Computed values

Within r2SCAN, SrPtGa3 [Cmcm] is found to have an E_above_hull of 0.0 meV per atom, an atomisation energy per atom of 3.96 eV atom⁻¹, an electronic density of states at the Fermi level N(E_F) of 0.26 per eV per atom, a band-structure Sommerfeld coefficient γ_band of 3.05 mJ/(mol K²), a density ρ of 8.12 g cm⁻³ and a spin-orbit-corrected formation energy per atom of -0.749 eV atom⁻¹.